First-principles data

Calculations on Ca4U2O9 in Cc with r2SCAN meta-GGA yield a fully quasi-harmonic mean linear thermal expansivity at room temperature computed with r2SCAN of 7.3 ppm/°C and a magnitude of negative relative to positive mode contributions to the thermal expansion coefficient at room temperature (r2SCAN) of 1 %.
Calculations on triclinic ZnV2O6 in P-1 with r2SCAN meta-GGA yield a fully quasi-harmonic mean linear thermal expansivity at room temperature computed with r2SCAN of 13.4 ppm/°C, a fraction of the positive contribution to thermal expansion canceled by modes with negative Grüneisen parameters at room temperature (r2SCAN) of 0.0 % and an absolute deviation of the average CLTE at room temperature from 17 × 10⁻⁶/K, calculated with r²SCAN of 5.0 ppm/°C.
With r2SCAN meta-GGA, we obtain for tetragonal DyPt2Ga2 in P4/nmm a fully quasi-harmonic mean linear thermal expansivity at room temperature computed with r2SCAN of 11.4 ppm/°C and a fraction of the positive contribution to thermal expansion canceled by modes with negative Grüneisen parameters at room temperature (r2SCAN) of 1 %.